First-principles data

Within GFN1-xTB (tight binding), dicobalt silicide (P6_3/mmc) is found to have a unit cell volume (Z = 2) of 65.43 Å³ and a volume per atom of 10.90 Å³.